Calculated properties

crystal, space group, functional, result
C17H17NO3, P21/m, r²SCAN+rVV10, electron density-of-states effective mass 9.2 m₀; conduction band effective density of states N_c at 300 K 7e+20 cm⁻³; energy offset of the second conduction band from the first 0.00 eV; m_h 3.3 m₀; valence band DOS mass 3.9 m₀; effective valence band density of states (300 K) 2e+20 cm⁻³
BaSr3Zn3, R-3m, r2SCAN, volume scaling exponent of the magnetic moment -0.63; hydrostatic bulk modulus 14.6 GPa